Formula; Symmetry; Theory; Remark; Result
NbNi4P2; P42/mnm; PBEsol+DMFT; -; electronic heat capacity coefficient γ 13.230 mJ/(mol K²)
amorphous In0.11Ge0.33Te0.56; -; r2SCAN+rVV10; a learned potential made the glass; "vibrational entropy at 300 K 5.62 k_B per atom; zero-point energy 20.0 meV/atom"
Ti4IrZn3; P4/mmm; r2SCAN; -; "energy above hull 60 meV/atom; cohesive energy 4.19 eV/atom; states at Fermi level 0.58 per eV per atom; unenhanced Sommerfeld coefficient 10.88 mJ/(mol K²); density 7.95 g/cm³; formation energy with spin-orbit coupling -0.408 eV/atom"
SrPdSnSb; Cmcm; r2SCAN+rVV10; -; "energy above hull 58 meV/atom; cohesive energy 3.95 eV/atom; states at Fermi level 0.45 per eV per atom; unenhanced Sommerfeld coefficient 4.20 mJ/(mol K²); density 6.92 g/cm³; formation energy with spin-orbit coupling -0.788 eV/atom"
Pd8P; I4/mmm; r2SCAN; -; "energy above hull 179 meV/atom; cohesive energy 4.10 eV/atom; states at Fermi level 1.18 per eV per atom; unenhanced Sommerfeld coefficient 25.11 mJ/(mol K²); density 11.13 g/cm³"
VFe4Sn; F-43m; r2SCAN; -; "energy above hull 90 meV/atom; cohesive energy 4.43 eV/atom; states at Fermi level 0.53 per eV per atom; unenhanced Sommerfeld coefficient 7.56 mJ/(mol K²); density 7.82 g/cm³; formation energy with spin-orbit coupling 0.007 eV/atom"
Ag2BiSnTe4; P2/m; r2SCAN+rVV10; -; "energy above hull 13 meV/atom; cohesive energy 2.99 eV/atom; states at Fermi level 0.20 per eV per atom; unenhanced Sommerfeld coefficient 3.68 mJ/(mol K²); density 7.78 g/cm³; formation energy with spin-orbit coupling -0.164 eV/atom"
double perovskite Ba2CoReO6; -; r2SCAN+U; -; "vibrational entropy (50 K) 20 J/(mol K); vibrational entropy (100 K) 70 J/(mol K); vibrational entropy (200 K) 167 J/(mol K); vibrational entropy (298 K) 244 J/(mol K); vibrational entropy (600 K) 401 J/(mol K); vibrational entropy (1000 K) 524 J/(mol K)"